Simulation summary

According to r2SCAN, MgPt2Ga (I4/mmm) has a unit cell volume (8 atoms) of 119.4 Å³ and a volume per atom of 14.93 Å³.
At the r2SCAN level, orthorhombic Ra$_2$SiO$_4$ (No. 62) shows a unit cell volume (Z = 4) of 480.8 Å³.
At the r2SCAN level, tetragonal UIrPtAlSi (No. 129) shows a volume of the conventional unit cell (10 atoms) of 175.8 Å³.
According to PBEsol, tetragonal Ni (No. 139) has a unit cell volume of 21.04 Å³, a number of atoms in the cell of 2 and a volume per atom of 10.52 Å³.
According to LDA, monoclinic K$_2$SnGeO$_4$ (No. 5) has a unit-cell volume (16 atoms) of 253.3 Å³.
According to r2SCAN, rhombohedral TcAgF$_6$ (No. 148) (remark: doubtful: two programs disagree under PBEsol) has a volume of the conventional unit cell (hexagonal axes, 24 atoms) of 340.9 Å³.
According to r2SCAN+rVV10, rhombohedral NaPt$_2$S$_3$ (No. 166) has a volume of the unit cell (hexagonal axes, 36 atoms) of 722.9 Å³.
At the HISS level, orthorhombic Ba$_2$Cd$_2$Au$_4$ZnAg (No. 21) shows a unit-cell volume (Z = 2) of 503.5 Å³.
At the PBE level, monoclinic ordered Sn$_{0.2}$Ge$_{0.8}$Te (No. 8) shows a conventional cell volume (20 atoms) of 580.9 Å³.
According to r2SCAN, tetragonal BaRuSi (No. 129) has a cell volume of 179.0 Å³, a number of atoms in the cell of 6 and a volume per atom of 29.83 Å³.
At the r2SCAN level, orthorhombic Y$_3$LuZr$_2$P$_6$ (No. 38) shows a unit cell volume (Z = 2) of 501.5 Å³ and a volume per atom of 20.90 Å³.
According to PBE, bcc Ca has a volume of the conventional unit cell (2 atoms) of 84.21 Å³.
At the r2SCAN+rVV10 level, monoclinic ordered CdSb$_{0.5}$As$_{0.5}$ (No. 14) shows a unit cell volume (16 atoms) of 418.7 Å³.
According to r2SCAN+rVV10, orthorhombic TaCo$_5$ (No. 65) has a unit cell volume (12 atoms) of 138.4 Å³.
At the PBEsol level, rhombohedral KZr$_2$TaON$_3$ (No. 160) shows a cell volume (hexagonal axes) of 301.2 Å³ and a number of atoms in the cell of 24.
According to PBEsol, TiFeP (P-62m) has a volume of the unit cell of 106.7 Å³ and a number of atoms in the cell of 9.